Simulation summary

[r²SCAN+rVV10] AcUS4 (space group C2/c): net magnetic moment = 0.00 μB per atom
[DFT (r2SCAN)] scheelite-type NaTcO4: rms displacement at 298 K (Na, c) = 0.148 Å, rms displacement at 298 K (Na, perpendicular to c) = 0.153 Å, rms displacement at 298 K (Tc, c) = 0.117 Å, rms displacement at 298 K (Tc, perpendicular to c) = 0.106 Å, rms displacement at 298 K (O, c) = 0.141 Å, rms displacement at 298 K (O, perpendicular to c) = 0.132 Å
[DFT (PBEsol)] MgCdS2 (space group Pmc21), (010) surface, 14.1 Å film: surface ionization energy = 6.43 eV
[DFT (PBEsol)] TaNb4Cu4Si4 (space group I4/m), Ag at the Cu position (AgCu), 1 in 8: density of states within about 0.4 eV of the Fermi level = 0.332 states/eV per atom